Calculated properties

With r²SCAN+rVV10, we obtain for Y<sub>5</sub>Ge<sub>2</sub>Sb<sub>2</sub> (Cmce) an absorption cross section per unit volume of a small sphere in water from 400 to 700 nm of 15 μm²/μm³ and an absorption cross section per unit volume of a small sphere in water from 700 to 1350 nm of 5.8 μm²/μm³.

With r²SCAN, we obtain for La6Si2ON (Fm-3m) an absorption cross section per unit volume of a small sphere in water from 400 to 700 nm of 19 μm²/μm³ and an absorption cross section per unit volume of a small sphere in water from 700 to 1350 nm of 9.0 μm²/μm³.